Calculated properties

compound, system, method, conduction band minimum below the vacuum level [eV]
dolomite-type SrSn(BO₃)₂(0001) slab, "half a plane of Sr termination above BO₃, from the bulk band edges", r²SCAN, -0.21